formula & symmetry & case & method & remark & result \\
\hline
Ca$_{3}$Ge$_{4}$ & No. 176 & C incorporated on the Ge sublattice, 2d site at (2/3, 1/3, 0.25), at the chemical potential limit minimizing the defect formation energy & r2SCAN with HSE06 band edges & - & ΔE$_{f}$(q = 0) with the Fermi energy at the VBM 2.30 eV; ΔE$_{f}$(q = -2) with the Fermi energy at the VBM 3.94 eV \\
LiTl2AsBr6 & R-3 & - & r2SCAN+rVV10 & - & electron effective mass in the ab plane 0.87 m₀; electron effective mass along [001] 0.48 m₀ \\
Na$_{2}$Nb$_{2}$O$_{5}$Cl$_{2}$ & No. 139 & - & r2SCAN shifted to the HSE06 gap & - & photon energy at which the direct absorption coefficient reaches 1 μm⁻¹ 3.79 eV; calculated energy difference ΔE (absorption onset minus band gap) 0.91 eV; photon energy at which the direct absorption coefficient reaches 10 μm⁻¹ 4.03 eV; direct contribution to the absorption coefficient at 589 nm 0.00 per μm; photovoltaic efficiency limit of a 0.5 μm film from direct optical transitions 0.3 % \\
Ru$_{5}$PtGa$_{6}$ & No. 71 & - & r2SCAN & - & distance between the nearest ruthenium and gallium atoms 2.56 angstrom; distance between the nearest platinum and gallium atoms 2.65 angstrom \\
InAlO$_{3}$(11$\bar{2}$0) surface & No. 161 & slab thickness = 10.3 Å & HSE06 & - & conduction band minimum below the vacuum level 4.08 eV \\
ZnGeP$_{2}$(100) with a Nb$_{3}$Te(100) overlayer & - & - & r2SCAN+rVV10 & - & shortest interfacial contact distance 2.52 angstrom; interface dipole barrier -0.203 eV \\
YScPd$_{2}$ & No. 123 & - & r2SCAN & - & cell volume per atom 19.6 Å3/atom \\
Co$_{2}$RhIr$_{2}$ & No. 65 & - & r2SCAN & - & calculated energy gap 0.00 eV \\
MgIn$_{2}$S$_{4}$ (magnesium thioindate) & No. 166 & - & HSE06 & - & calculated energy gap 2.03 eV \\
CoC6O2N6H8 & C2/m & - & r2SCAN+rVV10 & - & T$_{CW}$ -2.7 K \\
CaMgAu$_{2}$ & No. 123 & - & r2SCAN+SOC & doubtful: it includes the strain energy of another functional's geometry & formation energy -0.71 eV atom⁻¹ \\
Ag3In & P63/mmc & - & r2SCAN & - & plasma energy 7.89 eV; r.m.s. Fermi speed 12.0 ×10⁵ m/s; figure of merit ρ$_{0λ}$ 9.97 ×10⁻¹⁶ Ω m²; lowest free-carrier plasma energy 7.66 eV; highest plasma frequency ω$_{p}$ in any direction 8.33 eV; ρ × λ (best axis) 9.13 ×10⁻¹⁶ Ω m² \\
Pd$_{2}$Pt$_{8}$Zn & No. 12 & - & r2SCAN & - & PDOS(E$_{F}$) of palladium 4d orbitals per eV per atom of Pd 1.20; PDOS(E$_{F}$) of platinum 5d orbitals per eV per atom of Pt 1.20; PDOS(E$_{F}$) of zinc 3d orbitals per eV per atom of Zn 0.011 \\
BaCoSn$_{3}$ & No. 107 & - & r2SCAN & - & distance between the nearest cobalt and tin atoms 2.50 angstrom; distance between the nearest barium and tin atoms 3.48 angstrom \\
K$_{2}$Pd$_{3}$Se$_{4}$ & No. 70 & - & r2SCAN+rVV10 & - & m$_{e}$* 0.75 m₀ \\
C8HF7N2 & P32 & - & r2SCAN+rVV10 & - & distance between the nearest hydrogen and nitrogen atoms 1.03 angstrom; distance between the nearest carbon and fluorine atoms 1.33 angstrom; distance between the nearest carbon and nitrogen atoms 1.33 angstrom; nearest-neighbour spacing d(C–C) 1.37 angstrom \\